Calculated properties

* Co6NiRh (P-6m2): r2SCAN mean Bader basin volume V_Bader of Co 10.5 Å³, mean Bader basin volume V_Bader of Ni 11.3 Å³, mean Bader basin volume V_Bader of Rh 14.7 Å³
* MnRh2Zn (Fm-3m): r2SCAN mean Bader basin volume V_Bader of Mn 10.1 Å³, mean Bader basin volume V_Bader of Rh 16.7 Å³, mean Bader basin volume V_Bader of Zn 10.7 Å³
* Ba₂Ni (#186): r2SCAN+rVV10 mean Bader basin volume V_Bader of Ba 44.5 Å³, mean Bader basin volume V_Bader of Ni 35.6 Å³
* Ta4Nb3Au (Pmmm): r2SCAN mean Bader basin volume V_Bader of Ta 17.5 Å³, mean Bader basin volume V_Bader of Nb 16.8 Å³, mean Bader basin volume V_Bader of Au 22.0 Å³
* LaTiBi3 (Pbcm): r2SCAN+rVV10 mean Bader basin volume V_Bader of La 24.4 Å³, mean Bader basin volume V_Bader of Ti 12.6 Å³, mean Bader basin volume V_Bader of Bi 35.6 Å³
* Cs₄Sr₃Br₁₀ (#139): r2SCAN+rVV10 mean Bader basin volume V_Bader of Cs 43.8 Å³, mean Bader basin volume V_Bader of Sr 18.3 Å³, mean Bader basin volume V_Bader of Br 46.0 Å³
* Rh₃Sb₂As₂ (#14): r2SCAN mean Bader basin volume V_Bader of Rh 17.3 Å³, mean Bader basin volume V_Bader of Sb 22.1 Å³, mean Bader basin volume V_Bader of As 19.2 Å³
* TiV₅Mo₄ (#123): r2SCAN mean Bader basin volume V_Bader of Ti 12.6 Å³, mean Bader basin volume V_Bader of V 12.0 Å³, mean Bader basin volume V_Bader of Mo 18.2 Å³